Calculated properties

PET-MAD-S 1.6 (machine-learned potential) gives InAl3NAs3 in #156 a unit cell volume (8 atoms) of 167.1 Å³.